crystal & space group & case & theory & surface ionization potential (IP) [eV] \\
\hline
(11-20)-oriented CdZn3Se2Te2 surface & R3m, no. 160 & 8.4 Å film & r²SCAN+D4 & 5.70 \\
(11-20)-oriented SrGe7P12 surface & R-3, no. 148 & terminated by P over P and SrGe, from the bulk band edges & DFT (r2SCAN) & 5.08 \\
CoTeI & C2/m & sheet, 3 layers & hybrid DFT (HSE06) & 5.26 \\
(101)-oriented AcZnAsO surface & P4/nmm, no. 129 & 3.8 Å film & DFT (PBEsol) & 3.72 \\
(110)-oriented Ga2SeS2 surface & I41md, no. 109 & terminated by Ga over half a layer of S and Se, from the bulk band edges & r²SCAN+rVV10 & 6.12 \\
(110)-oriented CaHe2ZrF6 surface & Fm-3m, no. 225 & 6.0 Å film & hybrid DFT (HSE06) & 10.63 \\
(100)-oriented Cd3ZnO4 surface & Pmn21, no. 31 & terminated by O over 2 Cd, from the bulk band edges & hybrid DFT (HSE06) & 6.31 \\
PdSe6I2 & P-1, no. 2 & 2D sheet, 3 layers & r²SCAN+D3(BJ)-ATM & 5.68 \\